Simulation summary

Ga4N3P, slab model of the (11-20) surface, ca. 8 Å thick, in the ordered crystal's own setting; BEEF-vdW; CBM depth below vacuum 4.61 eV
RhAsTe (space group Pca2_1, orthorhombic); PET-MAD-S 1.6 (machine-learned potential); modulus of rigidity (Hill average) 74.74 GPa; modulus of elasticity (Hill average) 186.1 GPa; Hill-averaged Poisson ratio 0.245; isotropic aggregate VP 5.106 km s⁻¹; transverse acoustic velocity vT in polycrystalline form 2.969 km s⁻¹; elastic Debye temperature θD 361.6 K